DFT results

PbRe$_2$O$_8$ (space group P31m, No. 157) was studied in r2SCAN, where its d$_{NN}$(Re–O) equals 1.71 angstrom and its d$_{NN}$(Pb–O) equals 2.45 angstrom.